Q: What does DFT-r2SCAN give for intermetallic Cr₄Ru in I4/m?
A: The E_hull is 81 meV per atom, the cohesive energy of the solid is 3.97 eV per atom, the electronic DOS g(EF) is 0.54 per eV per atom, the unrenormalised electronic heat capacity coefficient is 6.40 mJ/(mol K²) and the calculated density is 7.89 g cm⁻³.

Q: What does DFT-r2SCAN give for the vanadium gallium phosphide V₆Ga₂P in P-62m?
A: The E_hull is 15 meV per atom, the cohesive energy of the solid is 4.60 eV per atom, the electronic DOS g(EF) is 0.57 per eV per atom, the unrenormalised electronic heat capacity coefficient is 12.15 mJ/(mol K²) and the calculated density is 6.36 g cm⁻³.

Q: What does DFT-r2SCAN give for the zirconium titanium carbide ZrTi₂C₃ in P-3m1?
A: The E_hull is 61 meV per atom, the cohesive energy of the solid is 7.24 eV per atom, the electronic DOS g(EF) is 0.13 per eV per atom, the unrenormalised electronic heat capacity coefficient is 1.92 mJ/(mol K²) and the calculated density is 5.55 g cm⁻³.

Task: estimate the DFT-r2SCAN result for intermetallic CoNi₁₄Pt in Amm2.
Answer: E_hull 29 meV per atom, cohesive energy of the solid 4.72 eV per atom, electronic DOS g(EF) 1.11 per eV per atom, unrenormalised electronic heat capacity coefficient 41.9 mJ/(mol K²), calculated density 10.21 g cm⁻³ and SOC-corrected formation energy 0.003 eV per atom

Task: estimate the DFT-r2SCAN result for ordered YGe₀.₅Si₀.₅ in Amm2.
Answer: E_hull 7 meV per atom, cohesive energy of the solid 5.13 eV per atom, electronic DOS g(EF) 0.45 per eV per atom, unrenormalised electronic heat capacity coefficient 2.10 mJ/(mol K²) and calculated density 5.21 g cm⁻³

Task: estimate the DFT-r2SCAN result for Ce3Nd4SmN8 in R-3m.
Answer: E_hull 1 meV per atom, electronic DOS g(EF) 0.48 per eV per atom, unrenormalised electronic heat capacity coefficient 18.2 mJ/(mol K²), calculated density 7.86 g cm⁻³ and total magnetisation with the Nd and Sm 4f moments omitted 0.00 μB per formula unit

Task: estimate the DFT-r2SCAN result for intermetallic VMoRh₂ in P4/mmm.
Answer: E_hull 43 meV per atom, cohesive energy of the solid 5.58 eV per atom, electronic DOS g(EF) 0.84 per eV per atom, unrenormalised electronic heat capacity coefficient 7.92 mJ/(mol K²) and calculated density 10.5 g cm⁻³

Task: estimate the DFT-r2SCAN result for intermetallic YMnRh₂ in Fm-3m.
Answer: E_hull 31 meV per atom, cohesive energy of the solid 5.18 eV per atom, electronic DOS g(EF) 0.45 per eV per atom, unrenormalised electronic heat capacity coefficient 4.28 mJ/(mol K²) and calculated density 8.58 g cm⁻³

Task: estimate the DFT-r2SCAN result for intermetallic Sc₅Ru₄Ga in P4/mmm.
Answer: E_hull 18 meV per atom, cohesive energy of the solid 5.45 eV per atom, electronic DOS g(EF) 0.56 per eV per atom, unrenormalised electronic heat capacity coefficient 13.1 mJ/(mol K²) and calculated density 6.91 g cm⁻³

Q: What does r2SCAN+rVV10 give for La4IrTe2Se in P2/m?
A: The E_hull is 11 meV per atom, the cohesive energy of the solid is 5.71 eV per atom, the electronic DOS g(EF) is 0.73 per eV per atom, the unrenormalised electronic heat capacity coefficient is 13.76 mJ/(mol K²), the calculated density is 7.26 g cm⁻³ and the SOC-corrected formation energy is -1.678 eV per atom.

Q: What does DFT-r2SCAN give for the scandium zirconium nitride ScZr₃N in P2₁/c?
A: The E_hull is 97 meV per atom, the cohesive energy of the solid is 5.96 eV per atom, the electronic DOS g(EF) is 0.88 per eV per atom, the unrenormalised electronic heat capacity coefficient is 10.35 mJ/(mol K²) and the calculated density is 5.66 g cm⁻³.

Task: estimate the r2SCAN+U result for the silver nickel oxide Ag₃Ni₂O₄ in P6₃/mmc.
Answer: E_hull 20 meV per atom, electronic DOS g(EF) 0.39 per eV per atom, unrenormalised electronic heat capacity coefficient 8.28 mJ/(mol K²) and calculated density 7.95 g cm⁻³

Task: estimate the DFT-r2SCAN result for the magnesium indium antimonide Mg₈In₂Sb in C2/m.
Answer: E_hull 92 meV per atom, cohesive energy of the solid 2.02 eV per atom, electronic DOS g(EF) 0.40 per eV per atom, unrenormalised electronic heat capacity coefficient 10.4 mJ/(mol K²), calculated density 3.64 g cm⁻³ and SOC-corrected formation energy -0.107 eV per atom

Task: estimate the DFT-r2SCAN result for intermetallic La₅Co₆ in Cmmm.
Answer: E_hull 100 meV per atom, cohesive energy of the solid 4.33 eV per atom, electronic DOS g(EF) 0.41 per eV per atom, unrenormalised electronic heat capacity coefficient 10.7 mJ/(mol K²) and calculated density 6.78 g cm⁻³

Q: What does DFT-r2SCAN give for the manganese sulfide Mn₅S₆ in C2/m?
A: The E_hull is 31 meV per atom, the cohesive energy of the solid is 4.08 eV per atom, the electronic DOS g(EF) is 0.29 per eV per atom, the unrenormalised electronic heat capacity coefficient is 7.5 mJ/(mol K²) and the calculated density is 3.97 g cm⁻³.

Task: estimate the DFT-r2SCAN result for intermetallic Ca₂AgAl₃ in P6₃/mmc.
Answer: E_hull 0.0 meV per atom, cohesive energy of the solid 3.34 eV per atom, electronic DOS g(EF) 0.29 per eV per atom, unrenormalised electronic heat capacity coefficient 4.08 mJ/(mol K²) and calculated density 3.54 g cm⁻³